HSE06 gives Ba2CuAuO4 (space group P4/mmm) a volume of the conventional unit cell (8 atoms) of 136.6 Å³.
r2SCAN predicts that AlIn3Sc2 (space group Cmmm) has a volume of the conventional unit cell of 256.4 Å³, a number of formula units Z of 2 and a volume per atom of 21.37 Å³.
r2SCAN gives Al3MgNa (space group I-4m2) a volume of the conventional unit cell of 222.5 Å³, a number of formula units Z of 2 and a volume per atom of 22.25 Å³.
PBE+D3(BJ) predicts that chalcopyrite As2GeZn (space group I-42d) has a volume of the conventional unit cell of 361.4 Å³, a number of atoms in the cell of 16 and a volume per atom of 22.59 Å³.